Computed values

* Sr2NiPd3Sn4 (P-4m2): r²SCAN ε″ (interband, 0.5 eV) 44, ε″ (interband, 0.75 eV) 57, ε″ (interband, 1 eV) 32, ε″ (interband, 1.25 eV) 26, ε″ (interband, 1.5 eV) 17, ε″ (interband, 2 eV) 10
* GaLa₂Ni₂ (P4/mbm): r²SCAN ε″ (interband, 0.5 eV) 79, ε″ (interband, 0.75 eV) 59, ε″ (interband, 1 eV) 35, ε″ (interband, 1.25 eV) 28, ε″ (interband, 1.5 eV) 27, ε″ (interband, 2 eV) 21
* Al₂GaSc₄Zn (R-3m): r²SCAN ε″ (interband, 3 eV) 15, ε″ (interband, 5 eV) 6.5
* Pt₂Rh₄V (C2/m): r²SCAN ε″ (interband, 3 eV) 17, ε″ (interband, 5 eV) 4.9
* Ti2Pd2Zn (P4/mbm): r²SCAN ε″ (interband, 0.5 eV) 84, ε″ (interband, 0.75 eV) 55, ε″ (interband, 1 eV) 40, ε″ (interband, 1.25 eV) 33, ε″ (interband, 1.5 eV) 33, ε″ (interband, 2 eV) 26
* In₂La₃Mg (P4/mmm): r²SCAN ε″ (interband, 3 eV) 9.9, ε″ (interband, 5 eV) 5.3
* Mn2NiN (P63/mmc): r²SCAN ε″ (interband, 0.5 eV) 70, ε″ (interband, 0.75 eV) 56, ε″ (interband, 1 eV) 37, ε″ (interband, 1.25 eV) 28, ε″ (interband, 1.5 eV) 24, ε″ (interband, 2 eV) 21
* Ru2Si (Cm): r²SCAN ε″ (interband, 3 eV) 21, ε″ (interband, 5 eV) 11
* AgBaMg₂ (R3m): r²SCAN ε″ (interband, 0.5 eV) 78, ε″ (interband, 0.75 eV) 35, ε″ (interband, 1 eV) 21, ε″ (interband, 1.25 eV) 21, ε″ (interband, 1.5 eV) 13, ε″ (interband, 2 eV) 4.7
* Ba3Rh2Hg2 (C2/m): r²SCAN ε″ (interband, 0.5 eV) 40, ε″ (interband, 0.75 eV) 30, ε″ (interband, 1 eV) 26, ε″ (interband, 1.25 eV) 17, ε″ (interband, 1.5 eV) 15, ε″ (interband, 2 eV) 16
* LaP₃Sc₂ (P-3m1): r²SCAN ε″ (interband, 3 eV) 11, ε″ (interband, 5 eV) 8.3
* BaCaLa₂Pt (P4/mmm): r²SCAN ε″ (interband, 0.5 eV) 60, ε″ (interband, 0.75 eV) 36, ε″ (interband, 1 eV) 26, ε″ (interband, 1.25 eV) 22, ε″ (interband, 1.5 eV) 16, ε″ (interband, 2 eV) 14